Calculated properties

When La11Ni4Al9 (space group Cmmm) is calculated with r²SCAN, the mean Bader effective charge QB of La is 1.11 e, the mean Bader effective charge QB of Ni is -1.23 e and the mean Bader effective charge QB of Al is -0.82 e.

When Sr2LaMn2O7 (space group I4mm) is calculated with r2SCAN+U, the plasma frequency ωp is 2.74 eV, the RMS Fermi velocity is 6.85 ×10⁵ m/s, the ρ·λ is 45.1 ×10⁻¹⁶ Ω m², the smallest principal plasma frequency is 0.41 eV, the ħω_p (max) is 3.35 eV and the resistivity–mean free path product along the best axis is 30.4 ×10⁻¹⁶ Ω m².

When C19H13BrO (space group P-1) is calculated with r2SCAN+rVV10, the formation energy is -0.02 eV atom⁻¹.

We ran r2SCAN+rVV10 on Ag2PbInCl8 (space group P2/m) and found that its μ_Ag is 0.19 μB.

We ran r2SCAN + spin-orbit coupling on Cs2NaLiTe2 (space group P-4m2) and found that its r2SCAN-calculated gap including spin-orbit effects is 2.52 eV.

We ran r²SCAN on SrMg2Cu (space group Cmcm) and found that its plasma frequency ωp is 4.46 eV, its RMS Fermi velocity is 5.95 ×10⁵ m/s, its ρ·λ is 16.1 ×10⁻¹⁶ Ω m², its smallest principal plasma frequency is 3.53 eV, its ħω_p (max) is 4.98 eV and its resistivity–mean free path product along the best axis is 12.9 ×10⁻¹⁶ Ω m².

When CaMn4Ga8 (space group I4/mmm) is calculated with r²SCAN, the magnetization M is 0.00 μ_B/atom.

When BaAg6In4 (space group P-6) is calculated with r²SCAN, the CIE L* is 83, the redness (a*) is 7, the colour coordinate b* is -1 and the C* is 7.

When LaPdGaN (space group P4/nmm) is calculated with r²SCAN, the interband contribution to ε2 at 0.5 eV is 16, the interband contribution to ε2 at 0.75 eV is 10, the interband contribution to ε2 at 1 eV is 8.7, the interband contribution to ε2 at 1.25 eV is 9.7, the interband contribution to ε2 at 1.5 eV is 8.4 and the interband contribution to ε2 at 2 eV is 4.9.

We ran B3LYP on Ba2V2Te2O11 (space group P2_1/m) and found that its calculated direct gap Eg^dir is 5.02 eV.

When NiPu2HfS5 (space group Cmc2_1) is calculated with r²SCAN, the mean Bader effective charge QB of Ni is 0.23 e, the mean Bader effective charge QB of Pu is 1.73 e, the mean Bader effective charge QB of Hf is 2.10 e and the mean Bader effective charge QB of S is -1.16 e.

We ran r2SCAN + spin-orbit coupling on electrons in Sr2P2TeO9 (space group P-1) and found that its thermopower at 900 K for a doping level of 1e+18 cm⁻³ is -697 uV/K, its thermopower at 900 K for a doping level of 1e+19 cm⁻³ is -499 uV/K, its thermopower at 900 K for a doping level of 1e+20 cm⁻³ is -300 uV/K and its thermopower at 900 K for a doping level of 1e+21 cm⁻³ is -100 uV/K.